Calculated properties

crystal; space group; theory; remark; result
Tl2Te3; Cc, monoclinic; MS2; -; "cell volume V 681.6 Å³; number of atoms in the cell 20; volume per atom 34.08 Å³"
NbV2B6; P6/mmm, hexagonal; r²SCAN; -; unit cell volume (Z = 1) 74.25 Å³
Sr6BiO8; Fm-3m, cubic; r²SCAN; -; "unit cell volume 1076 Å³; number of formula units Z 4; volume per atom 17.93 Å³"
Nb2Mo5; I4/mmm, tetragonal; PBEsol; -; volume of the unit cell (14 atoms) 222.5 Å³
Ga2AlP3; I-4m2; GFN1-xTB (tight binding); -; cell volume V (12 atoms) 265.3 Å³
Mn2O3; C2/c, monoclinic; r2SCAN+U; -; "cell volume 206.2 Å³; number of formula units Z 4"
Sr2ScAg3; P4/mmm, tetragonal; r²SCAN; -; "volume of the unit cell 154.9 Å³; number of atoms in the cell 6; volume per atom 25.81 Å³"
rock-salt ZrN; -; r²SCAN; -; "cell volume V 96.48 Å³; number of atoms in the cell 8"
Ca4CrSe5; C2/m; r2SCAN+rVV10; -; "unit-cell volume 971.6 Å³; number of atoms in the cell 40"
SnGe4STe4; R3m, rhombohedral; rev-vdW-DF2; -; "volume of the conventional unit cell (hexagonal axes) 812.2 Å³; number of formula units Z 3; volume per atom 27.07 Å³"
YHfF7; P21, monoclinic; r²SCAN; -; "cell volume 276.3 Å³; number of atoms in the cell 18"
CaHfV2O8; I-4m2, tetragonal; PET-MAD-S 1.6 (machine-learned potential); -; "unit-cell volume 298.8 Å³; number of atoms in the cell 24"
Co2TiSi; Fm-3m; r²SCAN; -; "cell volume V 186.6 Å³; number of formula units Z 4"
Sr12GeAs3N4; P21/m, monoclinic; r²SCAN; -; unit cell volume (40 atoms) 1062 Å³
LiSi8; P-43m; PBEsol; -; "volume of the conventional unit cell 164.9 Å³; number of atoms in the cell 9; volume per atom 18.32 Å³"
Ga5AlSb6; P31m; PBEsol; -; "volume of the conventional unit cell 343.2 Å³; number of formula units Z 1"
Fe2MnGa; Fm-3m, cubic; vdW-DF2; -; "cell volume V 196.0 Å³; number of atoms in the cell 16; volume per atom 12.25 Å³"
BePdF6; P-1, triclinic; r2SCAN+rVV10; -; "cell volume 178.9 Å³; number of atoms in the cell 16"
LiCu8; I4/mmm; r2SCAN+SOC; -; "cell volume V 206.5 Å³; number of atoms in the cell 18; volume per atom 11.47 Å³"
La5Sb3; P63/mcm; SevenNet-l3i5 (machine-learned potential); -; "cell volume V 530.5 Å³; number of atoms in the cell 16; volume per atom 33.15 Å³"
Lu2PdAl6; P-3m1; OFR2; -; "unit-cell volume 162.1 Å³; number of formula units Z 1"
MnRuGe; P63/mmc, hexagonal; LDA; -; "volume of the conventional unit cell 76.80 Å³; number of atoms in the cell 6; volume per atom 12.80 Å³"
Ti2Mn2Ru; R-3m; r2SCAN+rVV10; doubtful; unit cell volume (hexagonal axes, 15 atoms) 219.5 Å³
TlSn30TcSe32; P1, triclinic; r2SCAN+rVV10; -; "cell volume V 1730 Å³; number of formula units Z 1"
Cu3PdN; Pm-3m, cubic; BLYP; -; "unit cell volume 61.79 Å³; number of atoms in the cell 5"
PtNiSi2; Pmn21, orthorhombic; PBE; -; "volume of the conventional unit cell 111.1 Å³; number of atoms in the cell 8; volume per atom 13.88 Å³"
AuBi2I; R-3m; r²SCAN; -; "volume of the unit cell (hexagonal axes) 392.4 Å³; number of formula units Z 3"
Cs2KLi2I5; C2/m, monoclinic; r²SCAN; -; "unit-cell volume 1672 Å³; number of formula units Z 4"
α-Fe; -; EAM (force field); -; "unit-cell volume 23.28 Å³; number of atoms in the cell 2"
LiCu2Sn; P63/mmc, hexagonal; PBE; -; unit cell volume (Z = 2) 125.1 Å³
Ru2N; I41/amd, tetragonal; PBEsol; -; unit cell volume (Z = 4) 132.8 Å³
Sn2S3Se; C2/m, monoclinic; rev-vdW-DF2; -; unit cell volume (24 atoms) 584.9 Å³